1. Cs4S5 (space group Cm, No. 8): r2SCAN+rVV10 magnetic moment 0.00 μB per formula unit
2. MnTiO(PO4) (space group C2/c, No. 15): r2SCAN+U magnetic moment 0.00 μB per formula unit
3. Sr2HfS4 (space group Pbam): HSEsol magnetic moment 0.00 μB per formula unit
4. Y3Bi4O8Br5 (space group P4mm, No. 99): r2SCAN+D4 magnetic moment 0.00 μB per formula unit
5. Ir4CoAl5 (space group P4/mmm, No. 123): GGA-PBEsol magnetic moment 0.31 μB per formula unit
6. Mg3Zn7F20 (space group P2/m, No. 10): r²SCAN magnetic moment 0.00 μB per formula unit
7. Sr3CdZn5O9 (space group Cc, No. 9): GGA-PBEsol magnetic moment 0.00 μB per formula unit
8. Ca2CoPt3 (space group C2/m, No. 12): DFT-LDA magnetic moment 0.00 μB per formula unit
9. Ta7Ru6B8 (space group P6/m, No. 175): r2SCAN+rVV10 magnetic moment 0.00 μB per formula unit
10. FeOsO4 (space group Pnc2): r2SCAN+U magnetic moment 0.00 μB per formula unit
11. ThHfZr2TeS11 (space group Pm, No. 6): r2SCAN+rVV10 magnetic moment 0.00 μB per formula unit
12. NdFeGe2 (space group P2_1/m, No. 11): r²SCAN (remark: 4f moments left out) magnetic moment 0.00 μB per formula unit
13. Bi2OSe2 (space group Pnma, No. 62): r²SCAN magnetic moment 0.00 μB per formula unit
14. Co5Ni3Fe2 (space group Amm2, No. 38): GGA-PBEsol (remark: another spin order may be lower) magnetic moment 14.70 μB per formula unit
15. tetragonal CsPb2Br5: r2SCAN+rVV10 magnetic moment 0.00 μB per formula unit
16. ZrTiCu2 (space group P4/mmm, No. 123): r²SCAN magnetic moment 1.70 μB per formula unit
17. HfTi2O6 (space group Pbcn, No. 60): r2SCAN+U magnetic moment 0.00 μB per formula unit
18. MoWCoNi4Cu (space group I4mm, No. 107): BEEF-vdW (remark: another spin order may be lower) magnetic moment 3.36 μB per formula unit
19. Ba2NbOS3 (space group Immm, No. 71): r²SCAN magnetic moment 0.00 μB per formula unit
20. Y4Cu2AuSb8 (space group I-42m, No. 121): r2SCAN+rVV10 magnetic moment 0.00 μB per formula unit
21. NiIBr (space group R3m, No. 160): rev-vdW-DF2 (remark: another spin order may be lower) magnetic moment 2.00 μB per formula unit
22. HfTi2InC (space group P4/mmm, No. 123): r²SCAN magnetic moment 0.43 μB per formula unit
23. Ni7Al (space group Fm-3m, No. 225): DFT-LDA magnetic moment 2.4 μB per formula unit
24. rosiaite-type CaSb2O6: r²SCAN magnetic moment 0.00 μB per formula unit
25. NaPt4B4 (space group I4/m, No. 87): GGA-PBE magnetic moment 0.00 μB per formula unit
26. Mg2MnSe3 (space group Imm2, No. 44): r2SCAN+rVV10 magnetic moment 0.00 μB per formula unit
27. delta-SrSiO3: r²SCAN magnetic moment 0.00 μB per formula unit
28. LuYAu2 (space group Fm-3m, No. 225): GGA-PBEsol magnetic moment 0.00 μB per formula unit
29. Fe3Ni2Ir4 (space group C2/m, No. 12): r²SCAN magnetic moment 0.00 μB per formula unit
30. BeGaBO4 (space group R3, No. 146): r²SCAN magnetic moment 0.00 μB per formula unit
31. Co2B (space group I4/mcm): DFT-LDA magnetic moment 1.42 μB per formula unit
32. Al2SbP (space group I-42d): HSEsol magnetic moment 0.00 μB per formula unit